* SmZn2Al2 (I4/mmm): DFT (r2SCAN) shear modulus 57 GPa, Young's modulus 142 GPa
* Al4BaS7 (Pmn21, #31), holes in the valence band: r2SCAN+SOC Seebeck coefficient at 600 K (doping 1e+18 per cm³) 682 μV/K, Seebeck coefficient at 600 K (doping 1e+19 per cm³) 484 μV/K, Seebeck coefficient at 600 K (doping 1e+20 per cm³) 286 μV/K, Seebeck coefficient at 600 K (doping 1e+21 per cm³) 99 μV/K
* ScSbSe (P4/nmm, #129), copper dissolved at low concentration: DFT (r2SCAN) (remark: it replaces Sc) heat of solution at saturation 0.52 eV, change of volume 6.1 Å³ per solute atom
* La2ScGe2 (P4/mbm): DFT (r2SCAN) mean spins with what they induce (Sc) 0.57 μB
* MoW4Ta(0 1 0) slab (P21/m, #11), 8.9 Å thick layer: hybrid DFT (HSE06) density of states within about 0.2 eV of the Fermi level 0.535 states/eV per atom
* AuCu2Ti (F-43m, #216): DFT (r2SCAN) interband ε2 (0.5 eV) 54, interband ε2 (0.75 eV) 50, interband ε2 (1 eV) 28, interband ε2 (1.25 eV) 22, interband ε2 (1.5 eV) 20, interband ε2 (2 eV) 14
* ordered Ga0.5Al1.5O3 (P-1, #2), O_i: r2SCAN with HSE06 band edges (remark: further charges may be stable) zero phonon line (hole capture at charge -1) 3.05 eV, relaxation energy (hole capture at charge -1) 1.85 eV, mean phonon energy (hole capture at charge -1) 53 meV, lower bound on the Huang Rhys factor (hole capture at charge -1) 34.9, classical barrier to nonradiative capture (hole capture at charge -1) 0.19 eV, emission peak if radiative (hole capture at charge -1) 1.20 eV
* Tl2PdPt3S6 (P-3m1): DFT (r2SCAN) energy of formation -0.51 eV per atom
* CoSe2 (P-3m1): r2SCAN+rVV10 energy of formation -0.31 eV per atom [observed: CoSe2 (phase not stated): formation enthalpy -118.4 kJ/mol (298.15 K, direct synthesis calorimetry)]
* β-NaFeO2-type ZnGeN2, V_N, site 4a: 0.1 0.14 0.39: r2SCAN with HSE06 band edges (remark: further charges may be stable) zero phonon line (hole capture at charge 0) 2.63 eV, relaxation energy (hole capture at charge 0) 0.55 eV, mean phonon energy (hole capture at charge 0) 54 meV, lower bound on the Huang Rhys factor (hole capture at charge 0) 10.4, classical barrier to nonradiative capture (hole capture at charge 0) 1.95 eV, emission peak if radiative (hole capture at charge 0) 2.08 eV
* ordered ZnTe0.5Se0.5 (Cm, #8), V_Se, site 2a: 0.93 0 0.29: r2SCAN+rVV10 with HSE06 band edges transition level above valence band (+2/0) 0.81 eV, transition level below conduction band (+2/0) 1.29 eV, transition level above valence band (0/-2) 1.47 eV, transition level below conduction band (0/-2) 0.63 eV
* elpasolite LuNaCs2Cl6: r2SCAN+rVV10 shear modulus 15.0 GPa, Young's modulus 37.6 GPa, Poisson ratio 0.25, density 3.83 g/cm³, hydrostatic bulk modulus 25.3 GPa, universal anisotropy index 0.29
* SnLaF7 (P21, #4): DFT (r2SCAN) elastic constant (C11) 58.3 GPa, elastic constant (C12) 31.6 GPa, elastic constant (C13) 24.5 GPa, elastic constant (C22) 39.3 GPa, elastic constant (C23) 14.1 GPa, elastic constant (C33) 117 GPa
* NbTlNa2O4 (I-42m, #121): AM05 mean electron mass 0.65 electron masses
* TiInO3 (P21/c, #14): r2SCAN+U volume 14.0 Å³ per atom
* SrCuAs (P63/mmc): hybrid DFT (HSE06) computed least direct gap 0.94 eV, density 5.55 g/cm³, energy above competing phases -138 meV/atom
* Si3GeN4 (Pm): DFT-LDA computed band gap 1.34 eV
* BiHg4Sr4K8Sb3As4 (Pm, #6): r2SCAN+rVV10 energy of formation -0.73 eV per atom
* ZnLaSr2 (P4mm, #99): DFT (r2SCAN) reflectance (450 nm) 52 %, reflectance (550 nm) 59 %, reflectance (633 nm) 61 %, reflectance (650 nm) 62 %
* AlZn2CuSe4 (I-42m, #121): hybrid DFT (HSE06) computed least direct gap 2.19 eV, computed band gap with spin-orbit coupling 2.13 eV, density 4.95 g/cm³, energy above competing phases 1 meV/atom
* Tl3BSe3 (P21/m, #11), H_i, growth conditions giving the lowest defect formation energy: r2SCAN+rVV10 with HSE06 band edges formation energy with Fermi level in mid gap 0.83 eV
* Sc2S3 (Fddd, #70), sulfur 2p core state, reference: 2H-TaS2, in space group 194: DFT (r2SCAN) binding energy from the valence band top 160.27 eV, binding energy shift -0.54 eV, initial state part of the shift -1.16 eV, screening part of the shift 0.62 eV
* Al3CoCu2 (P4/mmm, #123): PET-OMat-S (machine-learned potential) volume 12.7 Å³ per atom
* Mo5Al (C2/m): DFT (r2SCAN) interband ε2 (0.5 eV) 81, interband ε2 (0.75 eV) 60, interband ε2 (1 eV) 58, interband ε2 (1.25 eV) 51, interband ε2 (1.5 eV) 41, interband ε2 (2 eV) 35